Computed values

| Crystal | Space group | Theory | Result |
|---|---|---|---|
| Li2PtSb | F-43m | rev-vdW-DF2 | unit-cell volume 259.5 Å³; number of atoms in the cell 16; volume per atom 16.22 Å³ |
| ZrCuSiAs | P4/nmm | PBEsol | unit-cell volume (8 atoms) 126.0 Å³ |
| Y2H2FBr3 | P3m1 | HSE06+D3 | unit-cell volume (Z = 1) 158.4 Å³; volume per atom 19.80 Å³ |
| RbO4I | F-43m | PBE | unit-cell volume (Z = 4) 624.6 Å³ |
| Ga3B2P2Sb3 | I-4m2 | PBEsol | unit-cell volume (Z = 2) 413.4 Å³ |
| NaSr4As2Te | I4/mcm | PBE | unit-cell volume 1074 Å³; number of formula units Z 4 |
| HfVRe | Imma | PET-MAD-S 1.6 (machine-learned potential) | unit-cell volume (12 atoms) 198.3 Å³ |
| CoNiSn | P-62m | r²SCAN+rVV10 | unit-cell volume (9 atoms) 122.2 Å³ |